r2SCAN meta-GGA predicts that orthorhombic sodium vanadium oxide (Na$_{3}$VO$_{4}$) (Pnma) has a unit cell volume (32 atoms) of 397.4 Å³ and a volume per atom of 12.42 Å³.
rSCAN gives TlAgTe (P-6m2) a unit cell volume (Z = 1) of 92.65 Å³.
PET-OMAD-S+D3(BJ) (machine-learned potential) predicts that orthorhombic CsPbBr$_{3}$ (Pnma) has a unit cell volume of 685.3 Å³ and a number of formula units Z of 4.
DFT-LDA gives monoclinic scandium titanium oxide (Sc$_{2}$Ti$_{2}$O$_{7}$) (C2/m) a unit cell volume of 276.3 Å³ and a number of atoms in the cell of 22.
r2SCAN meta-GGA predicts that tetragonal Pd-Au-In compound Pd$_{2}$AuIn$_{2}$ (P4/mbm) has a unit cell volume (Z = 2) of 182.8 Å³.
DFT (PBEsol) gives orthorhombic molybdenum chromium carbide (Mo$_{3}$CrC$_{4}$) (Imm2) a unit cell volume (16 atoms) of 155.0 Å³.
PET-OMat-S (machine-learned potential) gives trigonal InAl$_{2}$BN$_{4}$ (P3m1) a unit cell volume of 85.92 Å³, a number of formula units Z of 1 and a volume per atom of 10.74 Å³.
r2SCAN meta-GGA predicts that trigonal InScB$_{2}$N$_{4}$ (P3m1) has a unit cell volume of 82.45 Å³ and a number of formula units Z of 1.
MS0 predicts that orthorhombic magnesium oxide (MgO) (Cmc2$_{1}$) has a unit cell volume (Z = 4) of 94.10 Å³.
r2SCAN+D3(BJ) gives P4SeS (P-1) a unit cell volume of 243.9 Å³, a number of atoms in the cell of 12 and a volume per atom of 20.32 Å³.
r2SCAN meta-GGA gives cubic Li-Y compound Li$_{2}$Y (Fd-3m) a unit cell volume of 586.3 Å³ and a number of formula units Z of 8.
r2SCAN meta-GGA predicts that monoclinic Be$_{2}$GaSi$_{2}$N$_{5}$ (P2$_{1}$) has a unit cell volume of 357.2 Å³, a number of atoms in the cell of 40 and a volume per atom of 8.930 Å³.
rev-vdW-DF2 predicts that rhombohedral tungsten selenide (WSe$_{2}$) (R-3m) has a unit cell volume (hexagonal axes, 18 atoms) of 363.5 Å³.
PET-OMat-S (machine-learned potential) gives trigonal Mg-Rh-Cu compound Mg$_{3}$RhCu$_{2}$ (P-3m1) a unit cell volume of 92.16 Å³ and a number of formula units Z of 1.
r2SCAN+D3(BJ) gives monoclinic GeF$_{4}$ (C2/c) (remark: doubtful: two programs disagree under rev-vdW-DF2) a unit cell volume (Z = 4) of 269.6 Å³.
HSE12 predicts that orthorhombic Ca-Y-Lu-Rh compound Ca$_{3}$YLu$_{2}$Rh$_{6}$ (Cmmm) has a unit cell volume (24 atoms) of 467.1 Å³.